Simulation summary

1. alpha-gallium oxide (R-3c, rhombohedral): DFT (PBEsol) cell volume V (hexagonal axes) 291.2 Å³, number of formula units Z 6, volume per atom 9.708 Å³
2. hexagonal YPtP (P-6m2, hexagonal): r2SCAN+SOC cell volume V (3 atoms) 56.94 Å³
3. B1 scandium phosphide: r2SCAN+rVV10 cell volume V (8 atoms) 149.3 Å³, volume per atom 18.66 Å³
4. trigonal Cu2FeAlO4 (P-3m1, trigonal): r2SCAN meta-GGA cell volume V 84.55 Å³, number of formula units Z 1
5. cuprite cuprous oxide: PET-OMat-S+D3(BJ) (machine-learned potential) cell volume V 75.94 Å³, number of formula units Z 2, volume per atom 12.66 Å³
6. monoclinic Na2RhO3 (C2/m, monoclinic): r2SCAN meta-GGA cell volume V (Z = 4) 265.2 Å³
7. hexagonal SrPtSb (P-6m2, hexagonal): PET-OMat-S (machine-learned potential) cell volume V 82.64 Å³, number of formula units Z 1
8. monoclinic GeSnO4 (P2_1, monoclinic): DFT (PBE) cell volume V 205.8 Å³, number of formula units Z 2, volume per atom 17.15 Å³
9. triclinic potassium tribromide (P-1, triclinic): PET-OMat-S+D3(BJ) (machine-learned potential) cell volume V 287.3 Å³, number of atoms in the cell 8
10. pyrochlore bismuth stannate: HSE06 hybrid DFT cell volume V 1193 Å³, number of formula units Z 8
11. monoclinic BaZrI6 (C2/m, monoclinic): r2SCAN+rVV10 cell volume V 711.4 Å³, number of atoms in the cell 16
12. monoclinic AsOF (P2_1, monoclinic): SevenNet-l3i5+D3(BJ) (machine-learned potential) cell volume V (Z = 2) 101.2 Å³, volume per atom 16.86 Å³
13. monoclinic Hf2TaCN2 (Pm, monoclinic): PET-MAD-S 1.6 (machine-learned potential) cell volume V 138.6 Å³, number of atoms in the cell 12
14. FeCo4 (I4/mmm): EAM (force field) cell volume V (10 atoms) 112.4 Å³, volume per atom 11.24 Å³
15. rhombohedral InAlO3 (R32, rhombohedral): MACE-MPA-0 (machine-learned potential) cell volume V (hexagonal axes, 30 atoms) 325.4 Å³
16. rhombohedral MgZnIn2 (R-3m, rhombohedral): r2SCAN meta-GGA cell volume V (hexagonal axes) 263.5 Å³, number of formula units Z 3, volume per atom 21.96 Å³